Calculated properties

crystal & symmetry & functional & remark & magnetic moment per formula unit [μB] \\
\hline
rhombohedral Bi$_2$CrInO$_6$ (bismuth chromium indium oxide) & #146 & PBEsol+SOC & another spin order may be lower & 2.98 \\
tetragonal intermetallic FePt$_2$Ni & #123 & rSCAN & - & 5.05 \\
tetragonal Ba$_2$UMnS$_2$O$_4$ & #139 & DFT (r2SCAN) & another spin order may be lower & 5.0 \\
hexagonal Ti$_2$Fe$_3$Ge (titanium iron germanide) & #194 & DFT (r2SCAN) & - & 4.1 \\
rhombohedral TiW$_5$C$_6$ (titanium tungsten carbide) & #166 & DFT (r2SCAN) & - & 0.00 \\
monoclinic Gd$_2$Ni$_2$O$_5$ (gadolinium nickel oxide) & #11 & r²SCAN+U & - & 0.00 \\
orthorhombic Ba$_8$Sr$_{23}$RhO$_{32}$ (barium strontium rhodium oxide) & #47 & PBE0 & the magnetic order is undecided & 1.00 \\
monoclinic MnCrS$_2$ (manganese chromium sulfide) & #3 & DFT (r2SCAN) & - & 1.50 \\
Ta2GaC MAX phase & P63/mmc & r²SCAN+rVV10 & - & 0.00 \\
trigonal Ge$_2$V$_2$Te$_5$ & #156 & vdW-DF-C09 & another spin order may be lower & 4.37 \\
tetragonal Na$_2$ZnSiS$_4$ & #82 & DFT (r2SCAN) & - & 0.00 \\
hexagonal Rb$_2$B$_4$N$_4$S & #194 & DFT (r2SCAN) & - & 0.00 \\
hexagonal intermetallic BaNi$_2$Al$_3$ & #191 & DFT (r2SCAN) & - & 0.00 \\
cubic InCoF$_4$ (indium cobalt fluoride) & #215 & LAK & another spin order may be lower & 2.29 \\
cubic intermetallic Mg$_2$IrGa & #216 & r²SCAN+rVV10 & - & 0.00 \\
trigonal intermetallic CoNiCu & #156 & DFT (PBEsol) & other calculations of this phase find no net moment & 2.08 \\
delafossite CuFeO2 & R-3m & DFT (r2SCAN) & other calculations of this phase find no net moment & 5.00 \\
tetragonal intermetallic MnCo$_2$Al$_3$ & #123 & HSEsol & other calculations of this phase find no net moment & 5.57 \\
AgTcO(PO4) & Pna21 & DFT (r2SCAN) & - & 3.00 \\
monoclinic CdCo$_3$O$_4$ (cadmium cobalt oxide) & #6 & DFT (PBE) & not the ground state & 9.02 \\
cubic uranium monoarsenide & #221 & DFT (r2SCAN) & - & 3.0 \\
trigonal intermetallic NiPt & #156 & MGGAC & other calculations of this phase find no net moment & 1.22 \\
tetragonal K$_2$BaTa$_2$O$_7$ (potassium barium tantalum oxide) & #139 & DFT (r2SCAN) & - & 0.00 \\
MnAs & Pnma & DFT (PBEsol) & - & 1.63 \\
Ni3Be2 & P4/mmm & DFT (PBEsol) & - & 0.00 \\
Zr2Ni15Zn2 & R-3m & DFT (r2SCAN) & - & 4.79 \\
cubic Cs$_2$NaGaF$_6$ (cesium sodium gallium fluoride) & #225 & DFT (r2SCAN) & - & 0.00 \\
cubic Ge$_3$P$_4$ & #215 & r²SCAN+rVV10 & - & 0.00 \\
Ge4Si5O18 & C2 & DFT (r2SCAN) & - & 0.00 \\
Mg15Ti2O14NF4 & P2/m & DFT (r2SCAN) & - & 0.00 \\
tetragonal HoLa$_2$O$_4$Cl & #123 & Hartree-Fock & another spin order may be lower & 4.0 \\
Ru3Co & R-3m & DFT (PBEsol) & doubtful & 1.20 \\